Computed values

Crystal, Space group, Method, Total ms (with SOC) [μB per formula unit]
La2Y2CBi2, No. 139, r²SCAN+rVV10, 1.49